Crystal & Space group & Functional & Result \\
\hline
V4Ge2CN & P-3m1 & r²SCAN & number of 3d electrons per vanadium atom in filled states 3.8; centroid of the occupied V 3d PDOS (EF = 0) -2.72 eV; number of 4s electrons per germanium atom in filled states 1.5; centroid of the occupied Ge 4s PDOS (EF = 0) -9.16 eV; number of 4p electrons per germanium atom in filled states 2.8; centroid of the occupied Ge 4p PDOS (EF = 0) -3.83 eV \\
ZrCoAu & Cmcm & r²SCAN & number of 4d electrons per zirconium atom in filled states 3.1; centroid of the occupied Zr 4d PDOS (EF = 0) -2.57 eV; number of 3d electrons per cobalt atom in filled states 7.8; centroid of the occupied Co 3d PDOS (EF = 0) -2.28 eV; number of 5d electrons per gold atom in filled states 9.6; centroid of the occupied Au 5d PDOS (EF = 0) -4.96 eV \\